Calculations on FeCo5Al2 (I4/mmm, no. 139) with DFT (r2SCAN) yield a volume of the conventional unit cell (Z = 2) of 184.8 Å³.
Calculations on NiCu4Zn4 (I4/mmm, no. 139) with DFT (r2SCAN) yield a cell volume V (18 atoms) of 218.7 Å³ and a volume per atom of 12.15 Å³.